Simulation summary

r²SCAN+rVV10 predicts that triclinic C14H28Co3N6O20P4 (P-1, No. 2) has an elastic stiffness C45 of 4.3 GPa, an elastic stiffness C46 of 1.9 GPa and an elastic stiffness C56 of 0.3 GPa. r²SCAN+rVV10 predicts that triclinic C14H26N2O10 (P1, No. 1) has an elastic stiffness C44 of 9.1 GPa, an elastic stiffness C55 of 10.9 GPa, an elastic stiffness C66 of 5.9 GPa, an elastic stiffness C14 of 2.5 GPa, an elastic stiffness C15 of 1.2 GPa and an elastic stiffness C16 of 6.5 GPa. DFT-r2SCAN gives orthorhombic Ta2HfB4 (Immm, No. 71) an elastic stiffness C11 of 592 GPa, an elastic stiffness C12 of 168 GPa, an elastic stiffness C13 of 107 GPa, an elastic stiffness C22 of 507 GPa, an elastic stiffness C23 of 150 GPa and an elastic stiffness C33 of 613 GPa. DFT-r2SCAN predicts that Co5RhIr4 (P-1) has an elastic stiffness C11 of 491 GPa, an elastic stiffness C12 of 129 GPa, an elastic stiffness C13 of 145 GPa, an elastic stiffness C22 of 467 GPa, an elastic stiffness C23 of 162 GPa and an elastic stiffness C33 of 442 GPa. DFT-r2SCAN gives orthorhombic CoV2Si (Ama2, No. 40) an elastic stiffness C44 of 121 GPa, an elastic stiffness C55 of 117 GPa and an elastic stiffness C66 of 105 GPa. DFT-r2SCAN predicts that tetragonal Fe5WSi4 (P4/mmm, No. 123) has an elastic stiffness C11 of 457 GPa, an elastic stiffness C12 of 96.2 GPa, an elastic stiffness C13 of 154 GPa, an elastic stiffness C33 of 468 GPa, an elastic stiffness C44 of 152 GPa and an elastic stiffness C66 of 130 GPa. DFT-r2SCAN predicts that monoclinic Sn7Cu2Sr6 (C2/m, No. 12) has an elastic stiffness C44 of 35.0 GPa, an elastic stiffness C55 of 31.0 GPa, an elastic stiffness C66 of 25.6 GPa, an elastic stiffness C15 of 2.0 GPa, an elastic stiffness C25 of -2.6 GPa and an elastic stiffness C35 of 0.3 GPa. DFT-r2SCAN gives hexagonal Al3Ga6Co2Ba (P6/mmm, No. 191) an elastic stiffness C11 of 166 GPa, an elastic stiffness C12 of 54.1 GPa, an elastic stiffness C13 of 42.2 GPa, an elastic stiffness C33 of 174 GPa and an elastic stiffness C44 of 73.8 GPa. DFT-r2SCAN predicts that TaPd2Pt (I-4m2) has an elastic stiffness C11 of 335 GPa, an elastic stiffness C12 of 217 GPa, an elastic stiffness C13 of 197 GPa, an elastic stiffness C33 of 370 GPa, an elastic stiffness C44 of 134 GPa and an elastic stiffness C66 of 138 GPa. DFT-r2SCAN gives tetragonal ZnIr5Ru4 (P4/mmm, No. 123) an elastic stiffness C11 of 651 GPa, an elastic stiffness C12 of 126 GPa, an elastic stiffness C13 of 203 GPa, an elastic stiffness C33 of 474 GPa, an elastic stiffness C44 of 182 GPa and an elastic stiffness C66 of 171 GPa. DFT-r2SCAN predicts that orthorhombic AuCs2IF8 (Immm, No. 71) has an elastic stiffness C11 of 29.0 GPa, an elastic stiffness C12 of 7.9 GPa, an elastic stiffness C13 of 15.8 GPa, an elastic stiffness C22 of 39.0 GPa, an elastic stiffness C23 of 19.5 GPa and an elastic stiffness C33 of 51.6 GPa. DFT-r2SCAN predicts that tetragonal Ga4Co3Fe (P4/mmm, No. 123) has an elastic stiffness C11 of 272 GPa, an elastic stiffness C12 of 105 GPa, an elastic stiffness C13 of 121 GPa, an elastic stiffness C33 of 208 GPa, an elastic stiffness C44 of 95.9 GPa and an elastic stiffness C66 of 111 GPa.